Simulation summary

Crystal & Symmetry & Functional & Lowest optical phonon frequency ω$_{opt}$(Γ) in r2SCAN (< 0 if imaginary) [cm^-1] & max. phonon frequency at q = 0 (r2SCAN, without NAC) [cm^-1] & ω$_{min}$ at cell-doubling q-points (r2SCAN, negative if imaginary) [cm^-1] & Softest unstable phonon frequency calculated with the r2SCAN functional (negative, or 0 if there is none) [cm^-1] & r²SCAN maximum phonon frequency ω$_{max}$ [cm^-1] & r²SCAN mean phonon frequency [cm^-1] \\
\hline
CaGeO$_{3}$ perovskite & Pnma & r2SCAN, harmonic & 150 & 794 & 105 & 0 & 794 & 368 \\